Calculated properties

Formula, Space group, System, Theory, Remark, Result
DySBr, Pmmn, electrons, HSE06, -, "highest power factor over relaxation time (with a coefficient of at least 100 microvolt per K, 300 K) 21 ×10¹⁰ W/(m K² s)"
CF-type calcium monoaluminate, -, electrons in the conduction band, HSE06 + SOC, -, highest power factor over relaxation time (300 K) 5.0 ×10¹⁰ W/(m K² s); highest power factor over relaxation time (600 K) 14 ×10¹⁰ W/(m K² s); highest power factor over relaxation time (900 K) 25 ×10¹⁰ W/(m K² s)
Ru2HfSi, Fm-3m, holes, HSE06 + SOC, -, highest power factor over relaxation time (300 K) 4.4 ×10¹⁰ W/(m K² s); highest power factor over relaxation time (600 K) 14 ×10¹⁰ W/(m K² s); highest power factor over relaxation time (900 K) 26 ×10¹⁰ W/(m K² s)
CdCu4S8Sn2Zn, P-42m, electrons in the conduction band, r2SCAN + SOC, "The undoped crystal's own electrons and holes change the coefficient by 10 μV/K or more up to 10¹⁸ per cm³ at 600 K and up to 10¹⁹ at 900 K, and the second set's often at heavier doping and lower temperature too. Those values hang on the gap, and on giving electrons and holes the same relaxation time. r2SCAN usually makes a gap too narrow. HSE06 gives these bands a gap of 1.13 eV", "highest power factor over relaxation time (with a coefficient of at least 100 microvolt per K, 300 K) 1.1 ×10¹⁰ W/(m K² s); highest power factor over relaxation time (with a coefficient of at least 100 microvolt per K, 600 K) 3.3 ×10¹⁰ W/(m K² s); highest power factor over relaxation time (with a coefficient of at least 100 microvolt per K, 900 K) 15 ×10¹⁰ W/(m K² s)"
BaBr6Th, Pmma, p-type conduction, r2SCAN + SOC, -, highest power factor over relaxation time (300 K) 5.0 ×10¹⁰ W/(m K² s); highest power factor over relaxation time (600 K) 8.7 ×10¹⁰ W/(m K² s); highest power factor over relaxation time (900 K) 11 ×10¹⁰ W/(m K² s)
NaY(PO4)F, C2/m, electrons, HSE06 + SOC, -, highest power factor over relaxation time (300 K) 2.9 ×10¹⁰ W/(m K² s); highest power factor over relaxation time (600 K) 9.1 ×10¹⁰ W/(m K² s); highest power factor over relaxation time (900 K) 16 ×10¹⁰ W/(m K² s)
Cu3PSSe3, Cm, electrons in the conduction band, HSE06 + SOC, -, "highest power factor over relaxation time (with a coefficient of at least 100 microvolt per K, 300 K) 4.7 ×10¹⁰ W/(m K² s); highest power factor over relaxation time (with a coefficient of at least 100 microvolt per K, 600 K) 17 ×10¹⁰ W/(m K² s)"
palladous sulfate, C2/c, electrons in the conduction band, HSE06 + SOC, -, highest power factor over relaxation time (300 K) 7.3 ×10¹⁰ W/(m K² s); highest power factor over relaxation time (600 K) 14 ×10¹⁰ W/(m K² s); highest power factor over relaxation time (900 K) 16 ×10¹⁰ W/(m K² s)
CdMg6O8Zn, P4/mmm, p-type conduction, r2SCAN + SOC, -, "highest power factor over relaxation time (with a coefficient of at least 100 microvolt per K, 900 K) 21 ×10¹⁰ W/(m K² s)"
BaHf(BO3)2, R-3c, electrons, HSE06 + SOC, -, highest power factor over relaxation time (300 K) 4.9 ×10¹⁰ W/(m K² s); highest power factor over relaxation time (600 K) 13 ×10¹⁰ W/(m K² s); highest power factor over relaxation time (900 K) 21 ×10¹⁰ W/(m K² s)
strontium trisulfide, Aea2, p-type conduction, r2SCAN + SOC, -, highest power factor over relaxation time (300 K) 3.5 ×10¹⁰ W/(m K² s); highest power factor over relaxation time (600 K) 9.5 ×10¹⁰ W/(m K² s); highest power factor over relaxation time (900 K) 17 ×10¹⁰ W/(m K² s)
BeCdGe2P4, I-4, p-type conduction, HSE06 + SOC, -, highest power factor over relaxation time (300 K) 13 ×10¹⁰ W/(m K² s); highest power factor over relaxation time (600 K) 44 ×10¹⁰ W/(m K² s); highest power factor over relaxation time (900 K) 80 ×10¹⁰ W/(m K² s)
Ca3Ga2O6, I4/mmm, holes, HSE06 + SOC, -, "highest power factor over relaxation time (with a coefficient of at least 100 microvolt per K, 300 K) 5.8 ×10¹⁰ W/(m K² s)"
K2H7P3O9, P-1, holes, r2SCAN + SOC, "The holes are so heavy that they may hop rather than move in bands, which the calculation assumes", highest power factor over relaxation time (300 K) 5.1 ×10¹⁰ W/(m K² s); highest power factor over relaxation time (600 K) 4.4 ×10¹⁰ W/(m K² s); highest power factor over relaxation time (900 K) 3.8 ×10¹⁰ W/(m K² s)
O6PtSr2Ti, I4/m, electrons in the conduction band, r2SCAN + SOC, "The undoped crystal's own electrons and holes change the coefficient by 10 μV/K or more up to 10¹⁸ per cm³ at 900 K, and the second set's often at heavier doping and lower temperature too. Those values hang on the gap, and on giving electrons and holes the same relaxation time. r2SCAN usually makes a gap too narrow. HSE06 gives these bands a gap of 2.48 eV", "highest power factor over relaxation time (with a coefficient of at least 100 microvolt per K, 300 K) 17 ×10¹⁰ W/(m K² s)"
Y4C7, P21/c, electrons, HSE06 + SOC, -, "highest power factor over relaxation time (with a coefficient of at least 100 microvolt per K, 600 K) 11 ×10¹⁰ W/(m K² s); highest power factor over relaxation time (with a coefficient of at least 100 microvolt per K, 900 K) 21 ×10¹⁰ W/(m K² s)"